Simulation summary

| compound | symmetry | theory | remark | total spin moment per formula unit [μB] |
|---|---|---|---|---|
| MnSrO$_2$I | #63 | r²SCAN+U | - | 0.00 |
| Cu$_3$Ti | #123 | GGA-PBEsol | doubtful; another spin order may be lower | 0.77 |
| Sn$_2$LiP$_3$O$_{10}$ | #14 | HSE06 hybrid DFT | - | 0.00 |
| BiRh$_2$Mn | #225 | r2SCAN meta-GGA | - | 5.8 |
| Pd$_2$EuSrAs$_2$ | #44 | GGA-PBEsol | another spin order may be lower | 6.54 |
| GaFeTeO$_6$ | #163 | r²SCANh | - | 0.00 |
| Fe$_2$NF | #166 | GGA-PBEsol | another spin order may be lower | 2.87 |
| MgCs$_3$H$_5$ | #123 | r2SCAN meta-GGA | - | 0.00 |